crystal & space group & method & result \\
\hline
orthorhombic Pd$_{5}$Te$_{4}$ & Pmm2, No. 25 & DFT-r2SCAN & volume of the conventional unit cell 207.3 Å³; number of atoms in the cell 9 \\
orthorhombic Ag$_{4}$Cu & Cmcm, No. 63 & MACE-MPA-0 (machine-learned potential) & volume of the conventional unit cell (20 atoms) 338.1 Å³; volume per atom 16.90 Å³ \\